{"formula": "SrAgI2Br", "sg": "C2, monoclinic", "xc": "SevenNet-0+D3(BJ) (machine-learned potential)", "cell volume V [Å³]": 699.2, "number of atoms in the cell": 20}
{"formula": "Li2HgI4", "sg": "I-4, tetragonal", "xc": "DFT (r2SCAN)", "remark": "doubtful", "cell volume (14 atoms) [Å³]": 517.3}
{"formula": "Ag2PdBr4", "sg": "P4/mmm, tetragonal", "xc": "PET-OMAD-S (machine-learned potential)", "unit cell volume [Å³]": 172.8, "number of atoms in the cell": 7}
{"formula": "InAsSSe3", "sg": "P1, triclinic", "xc": "TM", "conventional cell volume (6 atoms) [Å³]": 164.5}
{"formula": "Zr2CAs", "sg": "P63/mmc, hexagonal", "xc": "BEEF-vdW", "unit-cell volume (Z = 2) [Å³]": 132.6}
{"formula": "β-MoB2", "sg": "R-3m", "xc": "r²SCAN+rVV10", "volume of the unit cell (hexagonal axes, Z = 6) [Å³]": 163.4}
{"formula": "MoSeTe", "sg": "P-6m2, hexagonal", "xc": "PET-MAD-S 1.6+D3(BJ) (machine-learned potential)", "volume of the unit cell (6 atoms) [Å³]": 137.4}
{"formula": "zinc-blende ZnS", "xc": "PET-OMat-S (machine-learned potential)", "unit cell volume [Å³]": 161.6, "number of formula units Z": 4}